Compound & Space group & Method & Result \\
\hline
rhombohedral BaV(BO$_3$)$_2$ & R-3, no. 148 & r2SCAN+U & effective valence band density of states (300 K) 4.4e+20 cm^-3; VB1–VB2 splitting in the spin channel of the VBM 1.34 eV; depth of the opposite-spin valence-band top below the VBM 0.86 eV \\
rhombohedral ZrNb$_3$(PO$_4$)$_6$ & R3, no. 146 & r²SCAN & effective valence band density of states (300 K) 5.5e+20 cm^-3 \\